First-principles data

Within PET-OMat-S (machine-learned potential), CuCo₂InO₄ (space group No. 12) is found to have a volume of the conventional unit cell (16 atoms) of 176.3 Å³ and a volume per atom of 11.02 Å³.
Within r²SCAN, RbAg₃Se₂ (space group No. 164) is found to have a volume of the conventional unit cell of 188.3 Å³, a number of formula units Z of 1 and a volume per atom of 31.38 Å³.
LuSc₃GaN₅ (space group No. 160) was studied in PBEsol, where its volume of the conventional unit cell (hexagonal axes, 30 atoms) equals 335.1 Å³.
Within PET-OMat-S (machine-learned potential), ZnIn₂Se₂S₂ (space group No. 35) is found to have a volume of the conventional unit cell of 371.5 Å³ and a number of atoms in the cell of 14.
Within PBE, SnPbZrTiO6 (space group Pmm2) is found to have a volume of the conventional unit cell (Z = 1) of 144.0 Å³ and a volume per atom of 14.40 Å³.
Ag₈MnSn₃Te₄S₈ (space group No. 42) was studied in r²SCAN+rVV10, where its volume of the conventional unit cell (Z = 4) equals 2494 Å³.
Within MACE-MPA-0 (machine-learned potential), FeCo₂Pd (space group No. 123) is found to have a volume of the conventional unit cell (Z = 1) of 50.20 Å³.
Within WC, Al5InSb2As4 (space group P3m1) is found to have a volume of the conventional unit cell (12 atoms) of 309.1 Å³.
Hf₂SnN MAX phase (space group No. 194) was studied in r²SCANh, where its volume of the conventional unit cell (8 atoms) equals 132.6 Å³.
Hf₂TaBe₃ (space group No. 194) was studied in r²SCAN, where its volume of the conventional unit cell (Z = 2) equals 175.1 Å³.
Nb₄W₂Mo₃ (space group No. 164) was studied in r²SCAN, where its volume of the conventional unit cell (Z = 1) equals 149.6 Å³.
Rb₂CaThO₄ (space group No. 10) was studied in PBEsol, where its volume of the conventional unit cell equals 144.4 Å³, its number of atoms in the cell equals 8 and its volume per atom equals 18.06 Å³.
Within PET-MAD-S 1.6 (machine-learned potential), PbHg₂SnS₄ (space group No. 47) is found to have a volume of the conventional unit cell of 186.5 Å³ and a number of atoms in the cell of 8.
Within r²SCAN+rVV10, BaAcTe₂ (space group No. 166) is found to have a volume of the conventional unit cell (hexagonal axes, 12 atoms) of 475.3 Å³.
Lu2Hf2O7 (space group C2/m) was studied in MACE-MPA-0 (machine-learned potential), where its volume of the conventional unit cell (22 atoms) equals 347.9 Å³.
Within PBEsol, ordered Mg₀.₂₅Hg₀.₇₅Te (space group No. 38) is found to have a volume of the conventional unit cell (16 atoms) of 547.6 Å³.
antifluorite lithium selenide was studied in r²SCAN+rVV10, where its volume of the conventional unit cell equals 212.3 Å³ and its number of atoms in the cell equals 12.
TaNbO4 (space group P21/c) was studied in PBEsol, where its volume of the conventional unit cell (12 atoms) equals 140.0 Å³ and its volume per atom equals 11.66 Å³.
Nb₃Si₅As (space group No. 5) was studied in PBEsol, where its volume of the conventional unit cell equals 263.1 Å³ and its number of formula units Z equals 2.
Zr4C3 (space group C2/m) was studied in PBEsol, where its volume of the conventional unit cell (Z = 2) equals 204.3 Å³.
Within LDA, cotunnite-type barium hydride is found to have a volume of the conventional unit cell (12 atoms) of 205.7 Å³ and a volume per atom of 17.14 Å³.
Within r²SCAN, CsCN₅O₂ (space group No. 9) is found to have a volume of the conventional unit cell (Z = 4) of 599.6 Å³.
tungsten tetraboride (space group No. 194) was studied in SevenNet-l3i5 (machine-learned potential), where its volume of the conventional unit cell (10 atoms) equals 84.77 Å³.
RuSi2 (space group I4/mcm) was studied in LDA, where its volume of the conventional unit cell equals 164.6 Å³ and its number of formula units Z equals 4.